Calculated properties

HSE06 + spin-orbit coupling gives holes in BiZnO3 in R3 a thermopower S with 1e+18 carriers/cm³ at room temperature of 708 μV/K, a thermopower S with 1e+19 carriers/cm³ at room temperature of 509 μV/K, a thermopower S with 1e+20 carriers/cm³ at room temperature of 311 μV/K and a thermopower S with 1e+21 carriers/cm³ at room temperature of 118 μV/K.

r²SCAN + spin-orbit coupling predicts that conduction electrons in BaZnS2 in Pnma has a thermopower S with 1e+18 carriers/cm³ at room temperature of -401 μV/K, a thermopower S with 1e+19 carriers/cm³ at room temperature of -211 μV/K and a thermopower S with 1e+20 carriers/cm³ at room temperature of -69 μV/K.